Simulation summary

quartz (silicon(IV) oxide) [No. 154], substitutional As impurity at the Si site paired with a substitutional Zr impurity at the Si site (AsSi–ZrSi) by PBE0 => binding energy Eb (As_Si⁺ + Zr_Si⁰ -> (As_Si-Zr_Si)⁺, isolated defects minus complex) 0.25 eV
diamond cubic elemental silicon, substitutional Ga paired with substitutional Se (GaSi–SeSi) by DFT-HSE06 => binding energy Eb (p-type limit, EF = Ev, isolated defects minus complex) 1.43 eV, binding energy Eb (EF = Ev + Eg/2, isolated defects minus complex) 1.40 eV, binding energy Eb (n-type limit, EF = Ec, isolated defects minus complex) 0.77 eV, binding energy Eb (neutral defects, isolated defects minus complex) 1.91 eV
4H-carborundum, substitutional Al impurity at the Si site paired with a C vacancy defect (AlSi–VC) by DFT-HSE06 => binding energy Eb (Al_Si⁻ + Vac_C²⁺ -> (Al_Si-Vac_C)⁺, isolated defects minus complex) 1.63 eV, binding energy Eb (Al_Si⁻ + Vac_C⁺ -> (Al_Si-Vac_C)⁰, isolated defects minus complex) 1.31 eV, binding energy Eb (Al_Si⁻ + Vac_C⁰ -> (Al_Si-Vac_C)⁻, isolated defects minus complex) 0.64 eV, binding energy Eb (Al_Si⁻ + Vac_C⁻ -> (Al_Si-Vac_C)²⁻, isolated defects minus complex) 0.30 eV
theta-Al2O3 [C2/m], F on O's site next to interstitial H by DFT-HSE06 => binding energy Eb (p-type limit, EF = Ev, isolated defects minus complex) -0.47 eV, binding energy Eb (EF = Ev + Eg/2, isolated defects minus complex) -0.47 eV, binding energy Eb (n-type limit, EF = Ec, isolated defects minus complex) 0.03 eV, binding energy Eb (neutral defects, isolated defects minus complex) 4.01 eV
monoclinic hafnium(IV) oxide, substitutional Sc impurity at the Hf site paired with a Li interstitial defect (Sc_Hf–Li_i) by DFT-HSE06 => binding energy Eb (Sc_Hf⁰ + Li_i⁺ -> (Sc_Hf-Li_i)⁺, isolated defects minus complex) 0.30 eV, binding energy Eb (Sc_Hf⁻ + Li_i⁺ -> (Sc_Hf-Li_i)⁰, isolated defects minus complex) 0.54 eV
alpha-gallium mononitride, substitutional In impurity at the Ga site paired with a N vacancy defect (InGa–VN) by DFT-HSE06 => binding energy Eb (In_Ga⁰ + Vac_N³⁺ -> (In_Ga-Vac_N)³⁺, isolated defects minus complex) 0.04 eV, binding energy Eb (In_Ga⁰ + Vac_N²⁺ -> (In_Ga-Vac_N)²⁺, isolated defects minus complex) 0.47 eV, binding energy Eb (In_Ga⁰ + Vac_N⁺ -> (In_Ga-Vac_N)⁺, isolated defects minus complex) 0.78 eV, binding energy Eb (In_Ga⁰ + Vac_N⁰ -> (In_Ga-Vac_N)⁰, isolated defects minus complex) 0.83 eV
InGaZnO4 [P2/m], Li on Zn's site next to a vacancy of In, an ordered alloy by DFT-r2SCAN (remark: the host may rearrange around Li_Zn–v_In(-1); Li_Zn–v_In can rearrange into a lower defect; the host may rearrange around v_In(0)) => binding energy Eb (Li_Zn⁻ + Vac_In⁰ -> (Li_Zn-Vac_In)⁻, isolated defects minus complex) 0.50 eV
2H-aluminium nitride, aluminum–nitrogen divacancy (VAl–VN) by DFT-r2SCAN (remark: v_Al can rearrange into a lower defect) => binding energy Eb (Vac_Al⁺ + Vac_N²⁺ -> (Vac_Al-Vac_N)³⁺, isolated defects minus complex) 2.17 eV, binding energy Eb (Vac_Al⁺ + Vac_N⁺ -> (Vac_Al-Vac_N)²⁺, isolated defects minus complex) 2.83 eV, binding energy Eb (Vac_Al⁰ + Vac_N⁺ -> (Vac_Al-Vac_N)⁺, isolated defects minus complex) 2.47 eV, binding energy Eb (Vac_Al⁻ + Vac_N⁺ -> (Vac_Al-Vac_N)⁰, isolated defects minus complex) 2.76 eV, binding energy Eb (Vac_Al²⁻ + Vac_N⁺ -> (Vac_Al-Vac_N)⁻, isolated defects minus complex) 2.98 eV, binding energy Eb (Vac_Al³⁻ + Vac_N⁺ -> (Vac_Al-Vac_N)²⁻, isolated defects minus complex) 3.32 eV